Simulation summary

| crystal | space group | functional | remark | result |
|---|---|---|---|---|
| ZrCo2Sb2 | I4/mmm | HSE12 | doubtful: it relaxed to a cell whose proportions differ from the given one's by over 8% | volume of the conventional unit cell (10 atoms) 185.4 Å³ |
| Pd$_{6}$AuCr | P4/mmm | HSE06 | not the ground state | volume of the conventional unit cell 122.1 Å³; number of formula units Z 1 |
| Ta$_{3}$B$_{2}$ | P4/mbm | PBE | - | volume of the conventional unit cell (Z = 2) 127.2 Å³ |
| Ge3Ir2Te3 | R-3 | r²SCAN+rVV10 | - | volume of the conventional unit cell (hexagonal axes) 1086 Å³; number of formula units Z 6; volume per atom 22.63 Å³ |
| In2SiS | R3m | PET-OMAD-S (machine-learned potential) | - | volume of the conventional unit cell (hexagonal axes, 12 atoms) 325.7 Å³ |
| NbTa$_{2}$Na$_{3}$O$_{9}$ | P$\bar{3}$m1 | PBE | - | volume of the conventional unit cell (15 atoms) 188.9 Å³ |
| IrScY | P$\bar{6}$2m | r²SCAN | - | volume of the conventional unit cell 195.9 Å³; number of atoms in the cell 9; volume per atom 21.77 Å³ |
| Cd$_{2}$Au$_{2}$Ba$_{3}$As$_{4}$ | P$\bar{3}$m1 | B1WC | - | volume of the conventional unit cell 292.0 Å³; number of formula units Z 1 |
| TiCdO$_{3}$ | Cmc2$_{1}$ | vdW-DF2 | - | volume of the conventional unit cell (20 atoms) 253.0 Å³ |
| RuSiO4 | I41md | PET-OMAD-S (machine-learned potential) | - | volume of the conventional unit cell 218.6 Å³; number of formula units Z 4; volume per atom 9.108 Å³ |
| rock-salt VN | Fm-3m | PBE | - | volume of the conventional unit cell 69.72 Å³; number of formula units Z 4 |
| Zn$_{2}$NbZr$_{3}$ | P4/mmm | r²SCAN | - | volume of the conventional unit cell (6 atoms) 114.7 Å³ |
| Sc6SiTe4S | C2/m | PET-MAD-S 1.6 (machine-learned potential) | - | volume of the conventional unit cell 564.7 Å³; number of atoms in the cell 24 |
| TiReSe4 | P-6m2 | PBE+D3(BJ) | - | volume of the conventional unit cell 121.2 Å³; number of atoms in the cell 6 |
| Li$_{2}$MgSiSe$_{2}$S$_{2}$ | C2 | optB88-vdW | - | volume of the conventional unit cell 352.7 Å³; number of atoms in the cell 16 |
| Cr$_{2}$Li$_{4}$Si$_{3}$O$_{10}$ | C2/c | r²SCAN+U | - | volume of the conventional unit cell 826.9 Å³; number of atoms in the cell 76 |